According to HSE06 hybrid DFT, ordered Sc0.25Al0.75N (space group R3m, #160) ((11-20) in-plane biaxial strain of -2.25%, no out-of-plane cell relaxation) has a calculated minimum vertical band gap of 4.478 eV, an E_strained − E_unstrained of 17.88 meV per atom and an average in-plane stress (σ_xx + σ_yy)/2 (tensile > 0) of -11.42 GPa. According to r2SCAN+U, PbCu2(TeO3)2Cl2 (space group P21, #4) has an O 2p electron count per atom (filled states) of 5.0 and a normalized first moment of the occupied O 2p projected density of states about the VBM of -3.03 eV. According to r2SCAN meta-GGA, SrCa2BiN3 (space group P21/m, #11) has a magnetic moment of 0.0 μB/atom. At the r2SCAN+rVV10 level, SmTeI (space group Pmmn, #59) (remark: 4f levels left out) shows an E_hull of 25 meV per atom, a ρ of 5.65 g cm⁻³ and a DFT+SOC formation energy of -1.639 eV/atom. According to r2SCAN meta-GGA, MgAg6Zn6 (space group Immm, #71) has a volume per atom of 16 Å3/atom. According to r2SCAN meta-GGA, Cr5B3 (space group I4/mcm, #140) has a pressure derivative of the highest mode frequency of 3.1 cm-1/GPa, a Grueneisen coefficient of the highest-lying vibrational mode of 1.26, a minimum mode Grüneisen parameter for frequencies at or above 50 cm-1 of 1.0 and a modulus of volume elasticity of 310 GPa. According to r2SCAN+rVV10, C8H12FeK2N12 (space group R-3) has a shear modulus μ of 6.8 GPa, a Young's modulus (Y) of 18.5 GPa, a Poisson's ratio of 0.35, a ρ of 1.65 g cm⁻³, an incompressibility K of 20.2 GPa and a universal anisotropy index A^U of 0.76. At the r2SCAN + SOC level, electrons in Mg4HgS5 (space group R3m) shows a S at carrier concentration 1e+18 cm⁻³ and T = 900 K of -484 μV/K, a S at carrier concentration 1e+19 cm⁻³ and T = 900 K of -288 μV/K and a S at carrier concentration 1e+20 cm⁻³ and T = 900 K of -107 μV/K. According to r2SCAN + SOC, holes in MgGa2Se4 (space group I-4, #82) has a S at carrier concentration 1e+18 cm⁻³ and T = 300 K of 575 μV/K, a S at carrier concentration 1e+19 cm⁻³ and T = 300 K of 378 μV/K, a S at carrier concentration 1e+20 cm⁻³ and T = 300 K of 194 μV/K and a S at carrier concentration 1e+21 cm⁻³ and T = 300 K of 69 μV/K. According to r2SCAN+rVV10, C15H17IO3 (space group P-1, #2) has an E_hull of 227 meV per atom, an E_coh of 4.74 eV/atom, a ρ of 1.85 g cm⁻³ and a DFT+SOC formation energy of -0.144 eV/atom. At the SOGGA11 level, Co3Ge (space group Cmcm, #63) (spin-paired calculation) shows a density of states N(E) averaged over approximately E_F ± 0.2 eV of 2.323 states/eV per atom and an energy difference ΔE relative to the calculation started from ferromagnetic (FM) order of 103.0 meV per Co atom. According to r2SCAN+D3(BJ), ScInSb2Se2Te4 (space group Pm) has a lowest optical-branch frequency at the BZ center (negative for an imaginary mode) of 33.93 cm^-1. According to r2SCAN meta-GGA, Na3Ca3GaP4 (11-20) (space group P63mc, #186) (Na (out of NaCaP) termination above CaP (out of NaCaP) and NaCaGaP2, from the bulk band edges) has a surface electron affinity of 1.4 eV. At the r2SCAN meta-GGA level, BaSr2Sn6 (space group P6/mmm, #191) shows a V_zz(Ba) of 2.10 ×10²¹ V/m², an electric field gradient asymmetry η at the barium nucleus of 0.00, a magnitude of the Ba quadrupole coupling constant of 12.0 MHz, a highest zero-field quadrupole resonance frequency of the Ba nuclei of 6.01 MHz, a V_zz(Sr) of -0.39 ×10²¹ V/m² and an electric field gradient asymmetry η at the strontium nucleus of 0.00. According to r2SCAN meta-GGA, MgMo4Rh5 (space group P4/mmm, #123) has a ΔH_f of -0.2 eV/atom. At the HSE06 hybrid DFT level, BiAl2SbO6 (space group P4/m, #83) shows a calculated smallest valence-to-conduction band separation at the same k-point of 3.14 eV. According to r2SCAN+rVV10, C14H16Cl2N2O6 (space group P-1, #2) has a N 2p electron count per atom (filled states) of 3.6, a normalized first moment of the occupied N 2p projected density of states about the VBM of -5.37 eV, a Cl 3p electron count per atom (filled states) of 5.0 and a normalized first moment of the occupied Cl 3p projected density of states about the VBM of -3.33 eV. According to HSE06 hybrid DFT, Cd6SeS5 (space group P-62m, #189) (remark: doubtful) has a reciprocal of the direction-averaged inverse hole effective mass of 0.458 m₀. According to r2SCAN meta-GGA, Ta2BN (space group Cmcm, #63) has a B_0 of 327 GPa. According to r2SCAN meta-GGA, Zn2InGa6 (space group P4/mmm) has a V_zz(Zn) of -3.69 ×10²¹ V/m², an electric field gradient asymmetry η at the zinc nucleus of 0.00, a magnitude of the Zn quadrupole coupling constant of 10.9 MHz, a highest zero-field quadrupole resonance frequency of the Zn nuclei of 3.27 MHz, a V_zz(In) of 6.34 ×10²¹ V/m² and an electric field gradient asymmetry η at the indium nucleus of 0.00. According to derived from AMSET without the carriers' screening of phonons (r2SCAN's bands fitted to HSE06's, with spin-orbit coupling), and from the phonons' Boltzmann equation (r2SCAN), wurtz-stannite Cu2CdSiS4 has a figure of merit zT at 600 K and optimal hole doping, with κ_l scaled from its 300 K value of 0.259. At the r2SCAN+rVV10 level, KICl2 (space group P21/c, #14) shows a ΔH_f of -1.3 eV/atom. According to r2SCAN meta-GGA, La4Ni2Ru (101) (space group I-42d, #122) (spin-paired calculation) has a surface formation energy of 0.7 J/m2. According to r2SCAN+rVV10, HgAsP (space group C2, #5) has a B_0 of 34 GPa. According to r2SCAN meta-GGA, SrHN (space group I4mm) (remark: doubtful) has a reciprocal of the direction-averaged inverse hole effective mass of 0.881 m₀. According to r2SCAN meta-GGA, TiTa4Ge3 (space group I4/mcm, #140) has a shear modulus μ of 124 GPa and a Young's modulus (Y) of 309 GPa. At the r2SCAN+rVV10 level, an Ag(110)/Ga2S3(010) stack shows a shortest film–substrate distance of 2.45 Å. At the r2SCAN meta-GGA level, ordered LaMg0.8Zn0.2 (space group P4/mmm, #123) shows a mean atoms-in-molecules (AIM) basin volume for La of 31.3 Å³, a mean atoms-in-molecules (AIM) basin volume for Mg of 29.7 Å³ and a mean atoms-in-molecules (AIM) basin volume for Zn of 29.3 Å³. According to HSE06 hybrid DFT, ZnAl3 (space group P4/mmm, #123) has a calculated bandgap energy of 0.0 eV. According to r2SCAN meta-GGA, antifluorite Rb2S (space group Fm-3m) has a ΔH_f of -1.2 eV/atom. Experiment gives it a formation enthalpy of -1.2 eV/atom (298 K). At the r2SCAN meta-GGA level, Ag2TiO3 (space group C2/c, #15) shows a self-trapped electron level depth of 1.02 eV, an E_ST (electron) of 0.08 eV and an electron self-trapping energy at a metal or metalloid site of 0.08 eV. According to DFT (PBEsol), NiCu2 (space group I4/mmm) (-2.4% uniaxial strain along [110], other dimensions held) has a density of states N(E) averaged over approximately E_F ± 0.2 eV of 0.640 states/eV per atom, a Fermi velocity averaged over the Fermi surface of 4.621 10⁵ m/s, an E_strained − E_unstrained of 4.720 meV per atom and a uniaxial stress σ (positive in tension) of -6.021 GPa.